Computed values

Crystal & Space group & Theory & Bulk modulus B [GPa] \\
\hline
BiCu3S4 & Pmn21 & DFT-r2SCAN & 74 \\
Mo3Fe8Ru & P3m1 & DFT-r2SCAN & 189 \\